Formula & Space group & Functional & Result \\
\hline
NbVO$_5$ & Cmcm, No. 63 & r2SCAN+rVV10 & unit cell volume (Z = 4) 333.8 Å³ \\
PbNbS$_2$ & P6$_3$/mmc, No. 194 & DFT (r2SCAN) & unit cell volume 176.1 Å³; number of formula units Z 2 \\
InSbS & C2/m & MACE-MPA-0+D3(BJ) (machine-learned potential) & unit cell volume 361.2 Å³; number of atoms in the cell 12; volume per atom 30.10 Å³ \\
ZrPtS$_2$Se$_2$ & P2/m, No. 10 & optB88-vdW & unit cell volume (6 atoms) 137.0 Å³ \\
InAl$_2$NAs$_2$ & I$\bar{4}$m2, No. 119 & DFT (PBE) & unit cell volume 235.7 Å³; number of atoms in the cell 12 \\
rhombohedral silver antimony telluride & - & DFT (PBEsol) & unit cell volume (hexagonal axes) 323.5 Å³; number of formula units Z 3 \\
rock-salt lanthanum monosulfide & Fm$\bar{3}$m, No. 225 & DFT (PBEsol) & unit cell volume (Z = 4) 195.6 Å³ \\
Ir2B & Pnnm & PET-OMAD-S (machine-learned potential) & unit cell volume 73.35 Å³; number of formula units Z 2; volume per atom 12.23 Å³ \\